Calculated properties

(101) ZrAg₂ surface (I4/mmm), terminated by a half layer of Zr, with Ag beneath by r2SCAN → m_loc of the uppermost Zr sites 0.77 μB